DFT results

ZnCd4S5 in R3m, no. 160 was studied in DFT-r2SCAN, where its total (electronic + ionic) dielectric constant equals 9.2.

NbScSr2O6 in Fm-3m, no. 225 (on the lattice of Sr2AlNbO6) was studied in r2SCAN+D3(BJ)-ATM, where its total (electronic + ionic) dielectric constant equals 52.5.

Within DFT-PBEsol, Bi2CaBaO4I2 in Amm2, no. 38 (+3% biaxial strain in the (001) plane) is found to have a total (electronic + ionic) dielectric constant of 19.0.

Within r2SCAN+U and HSE06, MoCrGa2O6 in C2/c, no. 15 is found to have a total (electronic + ionic) dielectric constant of 9.1.

Measurements on Ba(Tb0.5Nb0.5)O3 (alloy, complex perovskite) find a static permittivity of 39 (at microwave frequency). Ba2TbNbO6 in I4/m was studied in DFT-PBEsol, where its total (electronic + ionic) dielectric constant equals 47.1.

TiAl2ZnO6 in R3, no. 146 was studied in DFT-PBEsol, where its total (electronic + ionic) dielectric constant equals 17.0.

LaBiO2S in I4mm was studied in DFT-PBEsol, where its total (electronic + ionic) dielectric constant equals 35.9.

Within N12, AuCu3I4 in P-43m, no. 215 (remark: doubtful) is found to have a total (electronic + ionic) dielectric constant of 9.9.